Calculated properties

Calculations on Nb incorporated on the Zr sublattice (Nb_Zr) in CuInZrSe3 (Cmcm, #63) with HSE06 yield an ε(+/0) − Ev of 0.10 eV and a donor ionization energy (+/0) of 0.69 eV.
With r²SCAN, we obtain for P on Si's site next to interstitial Si in diamond cubic Si (Fd-3m) (remark: the host may rearrange around P_Si–Si_i(+3); P_Si–Si_i(+1) has rearranged away from the named sites; at or just beyond a band edge in HSE06) an ε(3+/+) − Ev of -0.29 eV.
Calculations on O vacancy in cubic Y2O3 (Ia-3) with HSE06 yield an ε(2+/+) − Ev of 3.05 eV, an Ec − ε(2+/+) of 2.61 eV, an ε(+/0) − Ev of 4.18 eV, a donor ionization energy (+/0) of 1.47 eV, an acceptor ionization energy (0/-) of 5.39 eV and an Ec − ε(0/-) of 0.27 eV.
Calculations on Al incorporated on the Ti sublattice (Al_Ti) in Ti3O3N2 (Cmcm, #63) (4c position, (x, y, z) = (0, 0.2, 0.25)) with DD-RSH-CAM (remark: further charges may be stable) yield an acceptor ionization energy (0/-) of 0.48 eV and an Ec − ε(0/-) of 2.76 eV.
With HSE06, we obtain for N incorporated on the O sublattice (N_O) in Ba2OSe (Pmn21, #31) an ε(2+/0) − Ev of 0.45 eV, an Ec − ε(2+/0) of 2.45 eV, an acceptor ionization energy (0/-) of 1.40 eV and an Ec − ε(0/-) of 1.50 eV.
With PBE0, we obtain for a vacancy–vacancy defect pair (V_O–V_O) in hexagonal lanthanum sesquioxide (P-3m1, #164) an ε(3-/4-) − Ev of 5.45 eV.
With r2SCAN with HSE06 band edges, we obtain for Li incorporated on the Mg sublattice (Li_Mg) in magnesium selenate (Cmcm, #63) (remark: further charges may be stable) an acceptor ionization energy (0/-) of 1.65 eV and an Ec − ε(0/-) of 3.69 eV.
With DD-RSH-CAM, we obtain for O vacancy in YOF (P21/c) (remark: further charges may be stable) an ε(-/2-) − Ev of 7.89 eV and an Ec − ε(-/2-) of 0.72 eV.
With r²SCAN, we obtain for a vacancy–vacancy defect pair (V_Ge–V_O) in rutile germanium(IV) oxide (P42/mnm, #136) (remark: v_Ge–v_O(+2) can rearrange into a lower defect; the host may rearrange around v_Ge–v_O(+2); a lower state of v_Ge–v_O(+2) may be missing; the host may rearrange around v_Ge–v_O(+1); v_Ge–v_O can rearrange into a lower defect) an ε(2+/+) − Ev of -0.06 eV.
With r2SCAN with HSE06 band edges, we obtain for Ni vacancy in SrMgNiH4 (P213) (remark: further charges may be stable) an ε(0/2-) − Ev of 2.72 eV and an Ec − ε(0/2-) of 0.08 eV.
Calculations on the Y self-interstitial (Y_i) in LaYTe3 (Cmcm, #63) with HSE06 (remark: further charges may be stable) yield an ε(3+/2+) − Ev of 0.37 eV, an Ec − ε(3+/2+) of 0.20 eV, an ε(2+/+) − Ev of 0.48 eV, an Ec − ε(2+/+) of 0.09 eV, an ε(+/0) − Ev of 0.55 eV and a donor ionization energy (+/0) of 0.02 eV.
Calculations on Li incorporated on the Sr sublattice (Li_Sr) in Sr2Sc2(B2O5)(BO3)2 (P-1, #2) with DD-RSH-CAM (remark: further charges may be stable) yield an acceptor ionization energy (0/-) of 2.48 eV and an Ec − ε(0/-) of 6.23 eV.